Computed values

* FeCo4Al (P4/nmm): DFT-r2SCAN unit cell volume (Z = 2) 136.1 Å³, volume per atom 11.34 Å³
* NbGa (I41/amd): DFT-r2SCAN unit cell volume 264.4 Å³, number of atoms in the cell 16
* Mo2Ru3Ga (P4/mmm): DFT-r2SCAN unit cell volume 85.38 Å³, number of atoms in the cell 6
* Sn5Se7 (C2/m): DFT-PBEsol unit cell volume 624.4 Å³, number of atoms in the cell 24